* film of hexagonal CdSe(11-20) on orthorhombic La₃TaO₇(110): r²SCAN+rVV10 interface separation energy 0.801 J/m², shortest nearest-neighbor distance across the interface 2.12 angstrom, interface dipole Δ 1.05 eV
* Na5ErMo4O16 (space group I41/a): r²SCAN shifted to the HSE06 gap (remark: 4f levels left out) direct absorption edge (α = 1 μm⁻¹) 5.42 eV, calculated optical absorption onset relative to E_g 0.10 eV, direct absorption edge (α = 10 μm⁻¹) 5.55 eV, direct absorption coefficient at 589 nm 0.00 per μm, ideal solar cell efficiency for a 0.5 μm thick absorber with direct absorption only 0.0 %
* 34.2Al₂O₃-65.8SiO₂ glass (mol%): r²SCAN+rVV10 (remark: a learned potential made the glass) harmonic specific heat at 100 K 0.251 J g⁻¹ K⁻¹, harmonic specific heat at 150 K 0.413 J g⁻¹ K⁻¹, harmonic specific heat at 200 K 0.551 J g⁻¹ K⁻¹, harmonic specific heat at 250 K 0.667 J g⁻¹ K⁻¹, harmonic specific heat at 300 K 0.761 J g⁻¹ K⁻¹, harmonic specific heat at 400 K 0.901 J g⁻¹ K⁻¹
* tetragonal CuCoTi (space group I4mm): r²SCAN with spin–orbit coupling spin magnetisation 0.22 T
* trigonal Sn₂CuNi₈Pd (space group P3m1): DFT-PBEsol atomic volume 12.3 Å³/atom
* cubic LaKCs₂I₆ (space group Fm-3m): r²SCAN+D3(BJ) (remark: doubtful) harmonic mean of the directional hole effective masses 1.344 mₑ
* triclinic Sn₂AgKBr₆ (space group P1), Sn-119 Moessbauer spectrometry: r²SCAN+rVV10 average isomer shift relative to CaSnO₃ or SnO₂ 3.77 mm/s
* AlB2N3 (space group Cm), at 16 GPa: DFT (LDA) calculated minimum direct band gap 3.129 eV